DFT results

## NdVO3 (neodymium vanadium oxide) (Pnma, orthorhombic)
HSE06 results
remark: 4f levels left out
calculated direct band gap: 2.81 eV